Calculated properties

Within PET-OMAD-S (machine-learned potential), CdHg3S3Te in P3m1, no. 156 is found to have a unit-cell volume of 218.3 Å³, a number of atoms in the cell of 8 and a volume per atom of 27.29 Å³.
Within r2SCAN+U, Ag3Cr7O12 in P63/mcm, no. 193 is found to have a unit-cell volume of 490.2 Å³, a number of formula units Z of 2 and a volume per atom of 11.14 Å³.
Within DFT (PBEsol), TaTiMo2 in Cmmm, no. 65 is found to have a unit-cell volume of 127.2 Å³, a number of atoms in the cell of 8 and a volume per atom of 15.90 Å³.
InGa3Al2N6 in Cm was studied in r2SCAN meta-GGA, where its unit-cell volume (24 atoms) equals 280.6 Å³.
Within PET-OMat-S (machine-learned potential), Sc2PBi in R-3m is found to have a unit-cell volume (hexagonal axes, Z = 3) of 271.1 Å³.
BaSrSn2Se4 in P2/m was studied in DFT-LDA, where its unit-cell volume (8 atoms) equals 231.3 Å³.
Ge4SiS6 in Cc, no. 9 was studied in r2SCAN+rVV10, where its unit-cell volume equals 1041 Å³ and its number of formula units Z equals 4.
MgZn2Se3 in Imm2, no. 44 was studied in r2SCAN+rVV10, where its unit-cell volume (Z = 2) equals 283.2 Å³.
Within r2SCAN+rVV10, SrB4O7 in Pmn21, no. 31 is found to have a unit-cell volume of 199.2 Å³ and a number of formula units Z of 2.
Within MACE-MPA-0 (machine-learned potential), Pb3SnO6 in R-3, no. 148 is found to have a unit-cell volume (hexagonal axes, Z = 3) of 452.1 Å³.
NaHSeO4 in P21/c was studied in DFT (PBE), where its unit-cell volume equals 390.6 Å³ and its number of formula units Z equals 4.
Within DFT (PBEsol), KAgVF6 in F-43m is found to have a unit-cell volume (Z = 4) of 597.9 Å³ and a volume per atom of 16.61 Å³.
SnAs2Te4 in C2/m, no. 12 was studied in r2SCAN+rVV10, where its unit-cell volume equals 408.4 Å³, its number of atoms in the cell equals 14 and its volume per atom equals 29.17 Å³.
Within HSE06+D3, ZrS2 in P-3m1 is found to have a unit-cell volume of 64.26 Å³, a number of atoms in the cell of 3 and a volume per atom of 21.42 Å³.
Cu2Bi2O2SSe in P4mm, no. 99 was studied in MACE-MPA-0+D3(BJ) (machine-learned potential), where its unit-cell volume equals 130.9 Å³ and its number of formula units Z equals 1.
Cs2AgInCl6 double perovskite in Fm-3m, no. 225 was studied in r2SCAN+rVV10, where its unit-cell volume (Z = 4) equals 1132 Å³ and its volume per atom equals 28.31 Å³.
Within vdW-DF-cx, CsBi4Te6 in C2/m, no. 12 is found to have a unit-cell volume (Z = 8) of 3194 Å³.
ZrHf2SSe5 in P3m1, no. 156 was studied in rVV10, where its unit-cell volume equals 228.0 Å³ and its number of formula units Z equals 1.
MgYNO in Pmc21, no. 26 was studied in SevenNet-0 (machine-learned potential), where its unit-cell volume (8 atoms) equals 119.0 Å³.
Within HSE06 hybrid DFT, Ag2CdGeS4 in Pna21, no. 33 is found to have a unit-cell volume of 746.9 Å³ and a number of formula units Z of 4.
FeNi2 in I4/mmm, no. 139 was studied in r2SCAN meta-GGA, where its unit-cell volume equals 65.52 Å³ and its number of formula units Z equals 2.
Within r2SCAN+rVV10, NdBrCl2 in P21/m, no. 11 is found to have a unit-cell volume of 211.8 Å³, a number of formula units Z of 2 and a volume per atom of 26.48 Å³.
Within r2SCANh, CdWN2 in P63mc, no. 186 is found to have a unit-cell volume of 94.80 Å³ and a number of formula units Z of 2.
Within r2SCAN+rVV10, BeGa2S4 in I-4, no. 82 is found to have a unit-cell volume (14 atoms) of 264.7 Å³.
Mg2HfTiO6 in Fm-3m, no. 225 was studied in r2SCAN meta-GGA, where its unit-cell volume equals 483.1 Å³, its number of atoms in the cell equals 40 and its volume per atom equals 12.08 Å³.
Within r2SCAN meta-GGA, La11YRu36Si23C in Amm2, no. 38 is found to have a unit-cell volume of 2373 Å³ and a number of formula units Z of 2.
MgHfNbC in P2/m, no. 10 was studied in DFT (PBEsol), where its unit-cell volume (Z = 2) equals 132.9 Å³ and its volume per atom equals 16.61 Å³.
Within DFT (PBEsol), RbRhTe2 in R-3m, no. 166 is found to have a unit-cell volume (hexagonal axes) of 343.3 Å³ and a number of formula units Z of 3.
CoPdPt2N in P4/mmm, no. 123 was studied in MACE-MPA-0 (machine-learned potential), where its unit-cell volume equals 65.71 Å³ and its number of formula units Z equals 1.
Within r2SCAN+D4, SrBi2Nb2O9 in Cmc21 is found to have a unit-cell volume of 767.8 Å³ and a number of formula units Z of 4.
Ag4Zn7In4SbTe16 in I-4, no. 82 was studied in HSEsol, where its unit-cell volume equals 1999 Å³ and its number of atoms in the cell equals 64.
Within r2SCAN+rVV10, PbTa2S2 in P-3m1, no. 164 is found to have a unit-cell volume of 104.2 Å³, a number of formula units Z of 1 and a volume per atom of 20.84 Å³.